Computed values

r²SCAN+rVV10+SOC predicts that Li2ThBr6 (P-31m) has a unit-cell volume (Z = 1) of 262.7 Å³.
mBEEF predicts that CsK3Au2Bi2 (Pm) has a cell volume V of 314.9 Å³ and a number of formula units Z of 1.
PET-MAD-S 1.6+D3(BJ) (machine-learned potential) predicts that In3AlP2Sb2 (Amm2) has a volume of the unit cell of 451.2 Å³ and a number of formula units Z of 2.
r²SCAN+rVV10 gives Rb8Ge4Sb4O3S13I4 (P1) a unit-cell volume of 1108 Å³ and a number of atoms in the cell of 36.
vdW-DF-cx predicts that Sn2Ta2TiSe10 (P3m1) has a unit cell volume of 353.9 Å³ and a number of atoms in the cell of 15.
r²SCAN+rVV10 gives CuCrP2S6 (CCPS) (P2_1/c) a cell volume (40 atoms) of 787.2 Å³.
SevenNet-l3i5 (machine-learned potential) predicts that LiIn2F6 (P321) has a unit cell volume of 134.2 Å³ and a number of atoms in the cell of 9.
PBE+D3(BJ) predicts that Al2GaB3N3As3 (P-62m) has a cell volume V (Z = 1) of 185.0 Å³.